Simulation summary

We ran r2SCAN on Co3Rh2Pt (Cmcm) and found that its formation energy from the elements is -0.01 eV per atom.
When Sr3PuRe2N8 (P-3m1) is calculated with r2SCAN, the formation energy from the elements is -0.97 eV per atom.